Computed values

hafnium dioxide (HfO2), sulfur interstitial migration, polar orthorhombic, charge state -2 | DFT-r2SCAN (remark: this method missed its lab check) | migration barrier (along [0 0 1]): 1.16 eV
cubic zinc telluride (ZnTe) [F-43m], vacancy-mediated copper diffusion on the zinc sublattice, zinc-blende, charge state -2, unpaired electrons: 1 | DFT-HSE06 (remark: At the lowest form or the saddle a carrier is only weakly bound, and spreads over much of the supercell) | migration barrier (in all three dimensions): 1.26 eV | top of the highest hop in which the guest moves: 0.88 eV
silicon carbide (SiC), nickel interstitial migration, 4H, charge state 0 | DFT-r2SCAN (remark: this method missed its lab check) | migration barrier (within the (0 0 1) plane): 1.78 eV
hexagonal aluminum nitride (AlN) [P63mc], chromium interstitial migration, wurtzite, charge state +3, unpaired electrons: 3 | DFT-HSE06 | migration barrier (within the (0 0 1) plane): 2.33 eV